Simulation summary

When BrGeH3 in Cmc2_1 is calculated with r2SCAN+D4, the unit cell volume is 352.6 Å³ and the number of formula units Z is 4.
When Cd4Ni2Pd in I4/mmm is calculated with PET-OMat-S (machine-learned potential), the volume of the conventional unit cell is 235.5 Å³ and the number of atoms in the cell is 14.
We ran rMS-RPBEl on CHf3 in P6_322 and found that its cell volume V is 144.2 Å³ and its number of formula units Z is 2.
We ran rVV10 on NbPtS3Se in Pm and found that its conventional cell volume (6 atoms) is 121.7 Å³ and its volume per atom is 20.28 Å³.
We ran SevenNet-0 (machine-learned potential) on Al4Co3Cu in P4/mmm and found that its conventional cell volume is 97.19 Å³, its number of formula units Z is 1 and its volume per atom is 12.15 Å³.
When CoHfSi2Zr in C2/m is calculated with PBEsol, the cell volume V is 307.8 Å³, the number of atoms in the cell is 20 and the volume per atom is 15.39 Å³.
When ZrSi2O6 in C222 is calculated with rigid-ion Morse (force field), the unit cell volume is 319.3 Å³ and the number of atoms in the cell is 18.
When Ag6ClF7 in R3 is calculated with r2SCAN, the unit cell volume (hexagonal axes) is 649.7 Å³ and the number of atoms in the cell is 42.
When SnGeSe4 in I-4 is calculated with r2SCAN+rVV10, the cell volume V is 345.8 Å³ and the number of formula units Z is 2.
When BaBrHSe in Cmc2_1 is calculated with PBEsol, the volume of the unit cell is 467.0 Å³, the number of atoms in the cell is 16 and the volume per atom is 29.19 Å³.
We ran PBEsol+D3(BJ) on γ-AlH3 and found that its volume of the unit cell is 229.0 Å³ and its number of formula units Z is 6.
We ran SCAN on Ga2GeNa2S6 in Fdd2 and found that its cell volume is 2066 Å³ and its number of atoms in the cell is 88.
We ran PBEsol on Ca2O10Sb2U in C2/m and found that its unit cell volume is 419.2 Å³ and its number of atoms in the cell is 30.
When BiO6PbSbSr in F-43m is calculated with PET-MAD-S 1.6 (machine-learned potential), the cell volume V is 608.8 Å³ and the number of formula units Z is 4.
We ran MN15 on AlAuCd2Se4 in I-42m and found that its volume of the conventional unit cell is 418.0 Å³ and its number of atoms in the cell is 16.
When K2RhS2 in Immm is calculated with r2SCAN, the conventional cell volume (10 atoms) is 241.1 Å³ and the volume per atom is 24.11 Å³.